DFT results

Crystal  Case  Functional  Empty surface states below conduction bottom [eV]  Tensile surface stress averaged over directions [N/m]
rock-salt manganese telluride(100) surface  top layer MnTe, then MnTe  r²SCAN+rVV10  0.26  1.4